Calculated properties

triclinic CoCsO₈S₂ (P1̄) by r2SCAN+U → elastic stiffness constant C11 74.3 GPa, elastic stiffness constant C12 10.0 GPa, elastic stiffness constant C13 18.6 GPa, elastic stiffness constant C22 71.3 GPa, elastic stiffness constant C23 19.9 GPa, elastic stiffness constant C33 37.9 GPa
orthorhombic-I zirconia (Pbca) by DFT (r2SCAN) → elastic stiffness constant C44 127 GPa, elastic stiffness constant C55 99.0 GPa, elastic stiffness constant C66 93.4 GPa